Q: What does PET-OMat-S (machine-learned potential) give for Hg4Zn2Se5Te (P3m1)?
A: The volume is 29.4 Å³/atom.